DFT results

| compound | symmetry | theory | result |
|---|---|---|---|
| CoGaSn | F-43m | r2SCAN meta-GGA | unit cell volume 203.0 Å³; number of formula units Z 4; volume per atom 16.92 Å³ |
| Mo3PoTe5 | P31m | r2SCAN+D4 | unit cell volume (9 atoms) 240.9 Å³ |
| rubidium tin trichloride (RbSnCl3) | P21/m | OFR2 | unit cell volume (Z = 2) 309.9 Å³ |
| LaPdP | P63/mmc | r2SCAN meta-GGA | unit cell volume 126.8 Å³; number of formula units Z 2 |
| CdHgZn2Te4 | R3m | r2SCAN+D3(BJ)-ATM | unit cell volume (hexagonal axes) 754.7 Å³; number of formula units Z 3; volume per atom 31.45 Å³ |
| shandite Ni3Sn2S2 | - | r2SCANh | unit cell volume (hexagonal axes, 21 atoms) 338.7 Å³ |
| scheelite-type samarium vanadate | - | r2SCAN meta-GGA | unit cell volume 298.1 Å³; number of formula units Z 4 |
| Y2Zn5Ga | Cmcm | r2SCAN meta-GGA | unit cell volume 591.7 Å³; number of formula units Z 4 |
| CoAgSnGe2 | Pmmn | r2SCAN meta-GGA | unit cell volume (40 atoms) 703.2 Å³ |
| CsB4CN3 | P63/mmc | r2SCAN meta-GGA | unit cell volume (18 atoms) 272.3 Å³; volume per atom 15.13 Å³ |
| In4Sb3As | P-43m | CHGNet 0.3.0 (machine-learned potential) | unit cell volume 277.0 Å³; number of formula units Z 1; volume per atom 34.62 Å³ |
| Fe3Si2O8 | P21/c | r2SCAN meta-GGA | unit cell volume 282.4 Å³; number of atoms in the cell 26 |